Crystal & Symmetry & System & Functional & Remark & Result \\
\hline
LaCuIn & P63/mmc & - & DFT-HSE06 & - & D(E) averaged from about 0.2 eV below to about 0.2 eV above EF 0.823 states/eV per atom; Voigt–Reuss–Hill shear modulus 26.14 GPa; E_VRH 67.96 GPa; elastic tensor component C11 114.3 GPa; elastic tensor component C12 50.14 GPa; elastic tensor component C13 39.34 GPa \\
Cs6Fe2O5 & No. 12 & - & r2SCAN+U+rVV10 & - & nearest-neighbour Fe–O distance 1.87 angstrom; nearest-neighbour Cs–O distance 2.86 angstrom \\
HfIrZn2 & No. 59 & - & DFT-r2SCAN & - & modulus of elasticity in shear 58.5 GPa; tensile modulus 156 GPa; Poisson's ratio (μ) 0.33; theoretical density 13.4 g/cm3; K 152 GPa; A^U 0.35 \\
amorphous TeO2 & - & interstitial Cl & DFT-HSE06 & this method failed its lab check; a learned potential made the glass & standard deviation of the (0/-1) trap level above EV among sites 0.20 eV \\
MgScCuZn & F-43m & - & DFT-HSE06 & - & elastic tensor component C44 64.81 GPa; VRH Poisson's ratio 0.249; longitudinal wave velocity of the polycrystalline aggregate 5.255 km/s; polycrystalline transverse sound velocity 3.039 km/s; Debye temperature derived from elastic moduli 389.5 K \\
R-3m Ba2NF (10-14) covered by Fm-3m CaS (100) & - & - & r2SCAN+rVV10 & - & interfacial work of separation 0.922 J/m²; d_min (film–substrate) 2.46 angstrom; interface dipole barrier 2.02 eV \\
La2Rh5ZnB2 & No. 127 & - & DFT-r2SCAN & - & La 5d electron count per atom (filled states) 2.3; EF-referenced center of mass of the occupied La 5d partial DOS -3.39 eV; La 4f electron count per atom (filled states) 0.3; EF-referenced center of mass of the occupied La 4f partial DOS -2.40 eV; Rh 4d electron count per atom (filled states) 8.3; EF-referenced center of mass of the occupied Rh 4d partial DOS -2.74 eV \\
Lu6SeO12 & No. 148 & - & DFT-r2SCAN & - & convex hull distance ΔE_hull 0.0 meV atom⁻¹; cohesive energy (E_coh) 6.51 eV/atom; theoretical density 9.29 g/cm3 \\
YNi6Si6(101) & No. 117 & terminated by 2 Y over Ni3Si3 and, on the other side, terminated by NiSi2 over Ni2Si & DFT-r2SCAN & - & average surface formation energy 1.92 J/m²; average isotropic surface stress (positive = tensile) 0.9 N/m \\
CaRuO4 & Pbcn & - & DFT-r2SCAN & - & vibrational contribution to the free energy at 50 K 66 meV atom⁻¹; vibrational contribution to the free energy at 100 K 65 meV atom⁻¹; vibrational contribution to the free energy at 200 K 55 meV atom⁻¹; vibrational contribution to the free energy at 298 K 37 meV atom⁻¹; vibrational contribution to the free energy at 600 K -52 meV atom⁻¹; vibrational contribution to the free energy at 1000 K -226 meV atom⁻¹ \\
Ba3CaAu & Pm-3m & - & DFT-r2SCAN & - & density of states at the Fermi level 0.71 per eV per atom \\
WRuB6 & Imm2 & - & DFT-r2SCAN & - & modulus of elasticity in shear 229 GPa; tensile modulus 550 GPa \\